Q: What does r2SCAN give for SmYV2O6 (P21/m)?
A: The volume of the unit cell (Z = 2) is 228.0 Å³ and the volume per atom is 11.40 Å³.

Task: estimate the r2SCAN result for Mg2Zn22S23 (Pm).
Answer: unit cell volume (47 atoms) 933.4 Å³

Task: estimate the mBEEF result for Zr3P4 (I-43d).
Answer: volume of the unit cell 484.2 Å³ and number of formula units Z 4

Task: estimate the r2SCAN result for AcIrH4 (C2/c).
Answer: cell volume V 291.4 Å³ and number of formula units Z 4

Q: What does EAM (force field) give for PtNi5 (P2/m)?
A: The unit cell volume is 67.59 Å³ and the number of formula units Z is 1.

Task: estimate the MN15 result for Cu2Ga2Te3S (C2).
Answer: unit cell volume 399.6 Å³ and number of formula units Z 2

Q: What does r2SCAN give for SrGa2P2 (P63/mmc)?
A: The cell volume is 223.6 Å³ and the number of formula units Z is 2.

Q: What does r2SCAN give for Y2InGa (Amm2)?
A: The unit-cell volume is 209.0 Å³ and the number of formula units Z is 2.